Calculated properties

r2SCAN+rVV10 run on Pm-3n V3Si(110) on top of I-42d AgGaSe2(110) (remark: this method failed a lab check: work of separation) finished: work of separation = 2.86 J m⁻²
r²SCAN run on AuPb [P63/mmc] finished: density of states within about 0.2 eV of the Fermi energy = 0.324 states/eV per atom, mean Fermi velocity ⟨vF⟩ = 12.22 10⁵ m/s, G_Hill = 16.39 GPa, VRH Young's modulus = 45.54 GPa, C11 = 80.21 GPa, C12 = 62.11 GPa
r²SCAN run on Cu2TeS [R3m] finished: ε2 at 0.5 eV excluding the intraband (Drude) term = 56, ε2 at 0.75 eV excluding the intraband (Drude) term = 26, ε2 at 1 eV excluding the intraband (Drude) term = 12, ε2 at 1.25 eV excluding the intraband (Drude) term = 6.7, ε2 at 1.5 eV excluding the intraband (Drude) term = 3.8, ε2 at 2 eV excluding the intraband (Drude) term = 2.1
HSE run on greenockite (CdS), Y dopant on a Cd site (Y_Cd) (remark: further charges may be stable) finished: E(0/+) - E_VBM = 2.20 eV, E_CBM - E(0/+) = 0.03 eV
r²SCAN run on Fe11Co5 (211) [P4/mmm, no. 123] finished: surface formation energy = 2.9 J m⁻²
r2SCAN with HSE06 band edges run on Al4CO4 [Cmc2_1, no. 36], C antisite on the O site (C_O), on the 4a site, fractional coordinates 0, 0.2, 0.84 finished: unpaired-spin count for q = +4 = 0.00, unpaired-spin count for q = +3 = 1, unpaired-spin count for q = +2 = 0.00, unpaired-spin count for q = +1 = 1, unpaired-spin count for q = 0 = 0.00, unpaired-spin count for q = -1 = 1
GGA-PBEsol run on CdI3 [C2], +2.4% biaxial strain in the (100) plane finished: mean atomic volume = 45 Å³ per atom
r²SCAN run on YScPdAg [P4mm, no. 99] finished: minimum scandium–palladium bond distance d_min = 2.85 Å, minimum scandium–silver bond distance d_min = 2.94 Å, minimum yttrium–palladium bond distance d_min = 3.06 Å